Calculated properties

Task: estimate the HSE06+D3(BJ) result for TaS2 [R-3m].
Answer: unit-cell volume (hexagonal axes, 18 atoms) 327.6 Å³

Task: estimate the r²SCAN+D3(BJ) result for Al₄Ga₂N₃P₃ [Cm].
Answer: unit-cell volume (Z = 2) 361.0 Å³